First-principles data

With PBEsol, we obtain for rhombohedral Cs2N2Te (R-3m, #166) a lowest zone-center optical phonon frequency (negative if imaginary) of 54.25 1/cm, a mean clamped-ion dielectric constant of 5.195 and an orientationally averaged refractive index in the long-wavelength limit of 2.279. Calculations on tetragonal InIr5Sc2Si2 (P4/mbm, #127) with r2SCAN yield a scandium 3d density of states at the Fermi energy per eV per scandium atom of 0.29, an iridium 5d density of states at the Fermi energy per eV per iridium atom of 0.22, an indium 5s density of states at the Fermi energy per eV per indium atom of 0.036, an indium 5p density of states at the Fermi energy per eV per indium atom of 0.094 and a silicon 3p density of states at the Fermi energy per eV per silicon atom of 0.12. With r2SCAN, we obtain for Cu10Co4MnSn5S20 (I-4) an electron band mass of 1.00 m0. With r²SCAN+rVV10, we obtain for monoclinic BaTe4U (C2/m, #12) (at 300 kelvin) (remark: metallic, and in good metals electrons carry most of the heat; the lattice part leaves out scattering by electrons, so may be too high) a κph ∥ a of 0.89 W m⁻¹ K⁻¹, a lattice thermal conductivity along the b axis of 1.6 W m⁻¹ K⁻¹ and a lattice part of the thermal conductivity along c of 0.94 W m⁻¹ K⁻¹. Calculations on tetragonal CaF6FeMn (P42nm, #102) with r²SCAN+U yield an average spin moment ms per Mn site including the moments it induces of 5 Bohr magnetons and an average spin moment ms per Fe site including the moments it induces of 4 Bohr magnetons. With HSE06, we obtain for triclinic Fe4MgO36P12 (P1, #1) a calculated energy gap for one spin direction of 3.75 eV. Calculations on triclinic C13H13NO4 (P-1, #2) with r²SCAN+rVV10 yield an E_above_hull of 172 meV per atom, an atomization energy per atom of 5.05 eV/atom and a D_calc of 1.51 g/cc. Calculations on ZnZr3N4 (I4/mmm) with OFR2 yield a density of states within about 0.2 eV of the Fermi energy of 0.239 states/eV per atom. Calculations on Sn2OF5 (C2/m) with r2SCAN yield a shear modulus G of 26.1 GPa, an elastic modulus (E) of 68.0 GPa, a Poisson ratio of 0.30, a D_calc of 5.05 g/cc, an incompressibility K of 54.4 GPa and a Ranganathan–Ostoja-Starzewski anisotropy index of 3.0. Calculations on rhombohedral AsI3S24 (R3m, #160) with r²SCAN+rVV10 yield a D_calc of 2.68 g/cc, an energy relative to competing phases of 0 meV per atom and an atomization energy per atom of 2.91 eV/atom. Calculations on orthorhombic Ir5Ru (Cmmm, #65) with r2SCAN yield an a-axis lattice constant of 3.832 Å, a length of lattice vector b of 11.50 Å, a c-axis lattice parameter of 3.833 Å, a D_calc of 20.88 g/cc and an average nearest-neighbor distance of 2.696 Å. With r²SCAN+U, we obtain for monoclinic Ca3Co2O14Si4 (Cm, #8) a magnetic moment of 0.00 μB per atom. Calculations on N on the O site in tetragonal AsNbO5 (P4/n, #85) (Wyckoff position 8g (0.05, 0.7, 0.77)) with HSE06 (remark: further charges may be stable) yield an ε(3+/0) − Ev of 2.15 eV, an Ec − ε(3+/0) of 2.69 eV, an ε(0/−) − Ev of 2.21 eV and an Ec − ε(0/−) of 2.63 eV. With r2SCAN, we obtain for monoclinic LaPdZn11 (C2/m, #12) an average volume per atom of 15.8 A^3/atom. Calculations on La4FeSi (P-1) with r2SCAN yield a D_calc of 6.00 g/cc. Calculations on ScTaO4 (P21/c) with HSE06 yield a calculated electronic band gap of 4.21 eV. With r2SCAN, we obtain for cubic AlHfIrV (F-43m, #216) an effective valence band density of states (300 K) of 1.1e+19 cm⁻³, a separation of the two highest valence bands in the VBM spin channel of 0.00 eV and a magnitude of the VBM offset between spin channels of 0.58 eV. With r²SCAN+rVV10, we obtain for monoclinic PdSeTe2Y4 (P2/m, #10) a shear modulus G of 34.0 GPa, an elastic modulus (E) of 87.2 GPa, a Poisson ratio of 0.28, a D_calc of 6.20 g/cc, an incompressibility K of 67.0 GPa and a Ranganathan–Ostoja-Starzewski anisotropy index of 1.2. Calculations on monoclinic K2S3U (C2/m, #12) with r²SCAN+rVV10 yield a plasma energy of 0.34 eV, an RMS Fermi velocity of 1.16 ×10⁵ m/s, a resistivity–mean free path product (ρλ) of 519 ×10⁻¹⁶ Ω m², a minimum plasma energy ħω_p of 0.07 eV, a largest principal value of ωp of 0.43 eV and a ρ0λ along the best axis of 325 ×10⁻¹⁶ Ω m². With HSE06, we obtain for a Sn antisite on the Ba site in monoclinic Ba5SnTe6 (C2/m, #12) (Wyckoff position 4g (0, 0.33, 0)) (remark: further charges may be stable) an ε(+/0) − Ev of 0.35 eV and an Ec − ε(+/0) of 1.95 eV. Calculations on the (10-14) face of rhombohedral B6Ba2CaO12 (R-3c, #167) (O (out of BaO) termination above Ba (out of BaO) and B, from the bulk band edges) with r2SCAN yield a surface EA of 1.37 eV. With r2SCAN, we obtain for monoclinic AgF6KRb (Cm, #8) a root mean square displacement (RMSD) of Ag along the crystallographic a axis at 298 K of 0.103 Å, an rms displacement of Ag along the b axis at 298 K of 0.107 Å, a √⟨u_c²⟩ of Ag at 298 K of 0.120 Å, a root mean square displacement (RMSD) of F along the crystallographic a axis at 298 K of 0.151 Å, an rms displacement of F along the b axis at 298 K of 0.155 Å and a √⟨u_c²⟩ of F at 298 K of 0.158 Å. Calculations on NiCr2TiO6 (R3) with PBEsol+DMFT yield a long-time d-shell moment in the paramagnet (maximum over sites) of 2.895 Bohr magnetons and a largest unscreened (instantaneous) d-shell local moment of 3.045 Bohr magnetons. With r²SCAN+rVV10, we obtain for amorphous Si0.82N0.12O0.06 (mass density 2.374 g cm⁻³) (remark: a learned potential made the glass) an elastic modulus (E) of 121.095 GPa, an avg. bond length of 2.209 Å, an E_form of -0.217 eV/atom and a hydrostatic pressure P of -1.606 GPa. Calculations on Au2InAl (R-3m) with r2SCAN yield a mean net atomic charge of Au from Bader analysis of -1.22 e, a mean net atomic charge of In from Bader analysis of 0.50 e and a mean net atomic charge of Al from Bader analysis of 1.94 e. With r2SCAN, we obtain for monoclinic C3Nb2V4Zn3 (C2/c, #15) a mean atoms-in-molecules (AIM) basin volume for Nb of 14.9 Å3, a mean atoms-in-molecules (AIM) basin volume for V of 9.5 Å3, a mean atoms-in-molecules (AIM) basin volume for Zn of 16.0 Å3 and a mean atoms-in-molecules (AIM) basin volume for C of 10.6 Å3. Calculations on monoclinic CdF4 (C2/m, #12) with r²SCAN+rVV10 yield an electric field gradient (EFG) Vzz at cadmium nuclei of 12.0 ×10²¹ V/m² and a Cd quadrupolar asymmetry parameter ηQ of 0.04. Calculations on interstitial H in sinoite (disilicon dinitride oxide) (in the growth limit that most favours this defect) with r²SCAN with HSE06 band edges yield a formation energy with the Fermi level at midgap of 2.19 eV. Calculations on tetragonal Au3Pd12Rh (P4/mmm, #123) with r²SCAN + spin-orbit coupling yield a magnetocrystalline anisotropy constant of 0.17 MJ/m³, a magnetic anisotropy ΔE of 0.27 meV per magnetic atom, an anisotropy field of 1.9 T, a magnetic hardness parameter κ of 2.01, a theoretical maximum energy product of 11 kJ/m³ and a spin magnetization of 0.23 T. With r2SCAN, we obtain for rhombohedral AuNa3Se2 (R-3c, #167) (same cell size and shape as Na3AuS2) an average nearest-neighbor distance of 2.629 Å and an average first-shell bond length around the Se site of 2.404 Å. With r2SCAN, we obtain for a N self-interstitial in orthorhombic HfN2Ti2 (Immm, #71) a binding energy of an extra nitrogen atom to the host lattice of 3.00 eV, a lattice volume expansion due to a single nitrogen interstitial of -1.7 Å3 and a M_tot(host cell + one N atom) − M_tot(host cell) of 0.00 Bohr magnetons. Calculations on ScRuGa5 (P4/mmm) with r2SCAN yield an average volume per atom of 16.9 A^3/atom.